{"compound": "La2Ni2Ag", "space_group": "P4/mbm, no. 127", "method": "SevenNet-0 (machine-learned potential)", "unit-cell volume [Å³]": 216.0, "number of atoms in the cell": 10}
{"compound": "Sc2TcIn", "space_group": "P4/mmm, no. 123", "method": "DFT-r2SCAN", "volume of the unit cell (Z = 1) [Å³]": 78.32}
{"compound": "AgSbS3", "space_group": "C2/m, no. 12", "method": "DFT-r2SCAN", "cell volume V [Å³]": 481.7, "number of formula units Z": 4}
{"compound": "MgAl2HfO6", "space_group": "R3", "method": "r2SCAN-L", "unit cell volume (hexagonal axes) [Å³]": 290.5, "number of atoms in the cell": 30, "volume per atom [Å³]": 9.685}
{"compound": "Zr4N3", "space_group": "Cmmm", "method": "DFT-PBEsol", "volume of the conventional unit cell [Å³]": 189.2, "number of formula units Z": 2}
{"compound": "Ba2Sr2TiCoO8", "space_group": "Amm2, no. 38", "method": "PET-OMat-S (machine-learned potential)", "unit-cell volume [Å³]": 403.6, "number of atoms in the cell": 28}
{"compound": "SrMg2Au2In2", "space_group": "R-3m, no. 166", "method": "rMS-RPBEl", "volume of the unit cell (hexagonal axes, 21 atoms) [Å³]": 518.0}
{"compound": "BaLaAuO3", "space_group": "Cmcm, no. 63", "method": "DFT-r2SCAN", "unit cell volume (Z = 4) [Å³]": 489.6}
{"compound": "Pb2Cl5F", "space_group": "I4mm, no. 107", "method": "DFT-HSE06", "volume of the conventional unit cell [Å³]": 563.1, "number of atoms in the cell": 16}
{"compound": "AuZn", "space_group": "R-3m, no. 166", "method": "MACE-MPA-0 (machine-learned potential)", "conventional cell volume (hexagonal axes) [Å³]": 100.2, "number of atoms in the cell": 6, "volume per atom [Å³]": 16.70}
{"compound": "MgCdSn2O4", "space_group": "Cmmm", "method": "DFT-PBEsol", "cell volume V [Å³]": 220.0, "number of formula units Z": 2, "volume per atom [Å³]": 13.75}
{"compound": "Cd3ZnIn2", "space_group": "P4/mmm, no. 123", "method": "rMS-RPBEl", "unit cell volume [Å³]": 132.3, "number of formula units Z": 1}
{"compound": "Al8As7N", "space_group": "F-43m, no. 216", "method": "DFT-r2SCAN", "volume of the unit cell [Å³]": 1338, "number of formula units Z": 4}
{"compound": "CdAlPSe", "space_group": "R3m, no. 160", "method": "r2SCAN+D3(BJ)", "cell volume V (hexagonal axes) [Å³]": 283.2, "number of atoms in the cell": 12}
{"compound": "AgAu3In8", "space_group": "P422, no. 89", "method": "DFT (LDA)", "cell volume [Å³]": 252.2, "number of formula units Z": 1, "volume per atom [Å³]": 21.01}
{"compound": "Na3LiAl4O8", "space_group": "C2, no. 5", "method": "DFT-PBEsol", "unit-cell volume [Å³]": 388.8, "number of formula units Z": 2, "volume per atom [Å³]": 12.15}
{"compound": "TiSiO4", "space_group": "F-43m", "method": "DFT-HSE06", "cell volume V [Å³]": 487.3, "number of formula units Z": 4}
{"compound": "ordered Na0.5Li0.5Ta0.5Nb0.5O3", "space_group": "R3, no. 146", "method": "DFT (LDA)", "cell volume (hexagonal axes) [Å³]": 328.1, "number of atoms in the cell": 30}
{"compound": "MnZnB", "space_group": "Cmmm", "method": "DFT-HSE06", "remark": "doubtful: it relaxed to a cell whose proportions differ from the given one's by over 8%", "volume of the conventional unit cell [Å³]": 152.4, "number of atoms in the cell": 12}
{"compound": "Sr3Bi2S4Te2", "space_group": "R-3m, no. 166", "method": "HSE06+D3(BJ)", "unit cell volume (hexagonal axes) [Å³]": 918.9, "number of atoms in the cell": 33}
{"compound": "Ba2RuZnO6", "space_group": "Fm-3m, no. 225", "method": "DFT-r2SCAN", "remark": "not the ground state", "unit cell volume (40 atoms) [Å³]": 525.1}
{"compound": "FeCoPt2", "space_group": "P4mm, no. 99", "method": "PET-OMat-S (machine-learned potential)", "unit cell volume (Z = 1) [Å³]": 54.50}
{"compound": "Rb3ScF6 (rubidium hexafluoroscandate)", "space_group": "Fm-3m, no. 225", "method": "DFT-HSE06", "cell volume V (40 atoms) [Å³]": 812.3, "volume per atom [Å³]": 20.31}
{"compound": "In6As2PSb3", "space_group": "C2/m, no. 12", "method": "DFT-r2SCAN", "conventional cell volume (24 atoms) [Å³]": 603.7}
{"compound": "Pt2InAs", "space_group": "P-6m2, no. 187", "method": "DFT-PBEsol", "cell volume (4 atoms) [Å³]": 74.80}
{"compound": "Cd4SnS5", "space_group": "R-3m, no. 166", "method": "DFT-r2SCAN", "unit cell volume (hexagonal axes, 30 atoms) [Å³]": 634.6}
{"compound": "ordered W0.5Mo0.5Ge0.5Si1.5", "space_group": "Amm2, no. 38", "method": "DFT-r2SCAN", "cell volume V (12 atoms) [Å³]": 165.8}
{"compound": "Cu2HgSiSe4", "space_group": "I-42m, no. 121", "method": "DFT-r2SCAN", "unit-cell volume [Å³]": 360.2, "number of formula units Z": 2}
{"compound": "antifluorite diberyllium boride", "method": "MS2", "unit-cell volume [Å³]": 94.56, "number of atoms in the cell": 12}
{"compound": "YSc3InN5", "space_group": "Imm2, no. 44", "method": "MACE-MPA-0 (machine-learned potential)", "volume of the unit cell (Z = 2) [Å³]": 249.1}
{"compound": "RuRh2In2Ga", "space_group": "I4/mmm, no. 139", "method": "MS-PBEl", "cell volume (24 atoms) [Å³]": 370.7}
{"compound": "HfSSe", "space_group": "P2_1/m, no. 11", "method": "PBE+D3(BJ)", "unit cell volume (6 atoms) [Å³]": 138.2}